DFT results

| compound | space group | theory | lattice vibrational free energy at 50 K [meV per atom] | lattice vibrational free energy at 100 K [meV per atom] | lattice vibrational free energy at 200 K [meV per atom] | lattice vibrational free energy at 298 K [meV per atom] | lattice vibrational free energy at 600 K [meV per atom] | lattice vibrational free energy at 1000 K [meV per atom] |
|---|---|---|---|---|---|---|---|---|
| SrLaCoO$_4$ | I4mm | r2SCAN+U | 58 | 56 | 46 | 28 | -65 | -245 |